According to r2SCAN meta-GGA, ScSe on 3C-SiC(001) has a γ_int of 1.94 J/m^2. According to r2SCAN meta-GGA, an IrSn2 contact on O-terminated diamond (110) has a γ_int of 1.77 J/m^2.